DFT results

orthorhombic V₅Pd [Cmmm]
functional: r2SCAN
logarithmic derivative of the magnetic moment with respect to volume: 9.23
bulk modulus: 163 GPa

HfCrP [Pnma]
functional: r2SCAN
logarithmic derivative of the magnetic moment with respect to volume: 1.78
bulk modulus: 158 GPa

monoclinic Y₆CN₂ [C2/m]
functional: r²SCAN+rVV10
logarithmic derivative of the magnetic moment with respect to volume: 0.60
bulk modulus: 76.6 GPa

tetragonal WFe₂Pt [I4̄m2]
functional: r2SCAN
logarithmic derivative of the magnetic moment with respect to volume: 1.42
bulk modulus: 235 GPa

orthorhombic ordered TiTa₀.₅Nb₀.₅ [Cmcm]
functional: r2SCAN
logarithmic derivative of the magnetic moment with respect to volume: 1.31
bulk modulus: 143 GPa

cubic Ba₂CrTaO₆ [Fm3̄m]
functional: r²SCAN+U
logarithmic derivative of the magnetic moment with respect to volume: 0.24
bulk modulus: 173 GPa

hexagonal MnCoGe [P6̄2m]
functional: r2SCAN
logarithmic derivative of the magnetic moment with respect to volume: 0.46
bulk modulus: 139 GPa

cubic V₆NiAu [Pm3̄]
functional: r2SCAN
logarithmic derivative of the magnetic moment with respect to volume: 4.67
bulk modulus: 174 GPa

orthorhombic La₅In₂Te₂ [Cmce]
functional: r²SCAN+rVV10
logarithmic derivative of the magnetic moment with respect to volume: 2.40
bulk modulus: 49.7 GPa

tetragonal V₅MoSi₂ [P4̄m2]
functional: r2SCAN
logarithmic derivative of the magnetic moment with respect to volume: -0.83
bulk modulus: 216 GPa

trigonal V₆WAl₂ [P3̄1m]
functional: r2SCAN
logarithmic derivative of the magnetic moment with respect to volume: 16.1
bulk modulus: 149 GPa

tetragonal Nb₄Ru₅In [P4/mmm]
functional: r2SCAN
logarithmic derivative of the magnetic moment with respect to volume: 5.30
bulk modulus: 220 GPa

trigonal ScCo₃Al₂ [P3̄m1]
functional: r2SCAN
logarithmic derivative of the magnetic moment with respect to volume: 9.45
bulk modulus: 124 GPa

Cu2NiSnSe4 [C2]
functional: r2SCAN
logarithmic derivative of the magnetic moment with respect to volume: 0.71
bulk modulus: 63.4 GPa

MgMn3O(PO4)3 [P21/m]
functional: r²SCAN+U
logarithmic derivative of the magnetic moment with respect to volume: 0.15
bulk modulus: 88.5 GPa

NiCuAu2 [Cmmm]
functional: r2SCAN
logarithmic derivative of the magnetic moment with respect to volume: 7.60
bulk modulus: 167 GPa